| Compound | Space group | Method | Reuss bulk modulus BR at room temperature (HSE06) [GPa] | Mean linear thermal expansion coefficient from 300 to 1000 K calculated with HSE06 [10⁻⁶/K] | Average linear thermal expansion coefficient at room temperature (HSE06) [10⁻⁶/K] | HSE06 Grüneisen parameter γ at room temperature | Isobaric molar heat capacity at room temperature using the HSE06 hybrid functional [J/(mol K)] | Thermal pressure coefficient γV at room temperature calculated with HSE06 [MPa/K] |
|---|---|---|---|---|---|---|---|---|
| Y3InO6 | R-3, #148 | first-order quasi-harmonic phonons in HSE06 (with r2SCAN's k-mesh correction) | 148.2 | 7.7 | 6.5 | 1.26 | 204 | 2.91 |
| ZnSc2O4 spinel | - | first-order quasi-harmonic phonons in HSE06 (with r2SCAN's k-mesh correction) | 157.4 | 8.7 | 7.3 | 1.30 | 135.8 | 3.47 |
| Sr3Ga2P4 | C2/c | first-order quasi-harmonic phonons in HSE06 (with r2SCAN's k-mesh correction) | 50.0 | 13.0 | 12.3 | 1.25 | 211.5 | 1.91 |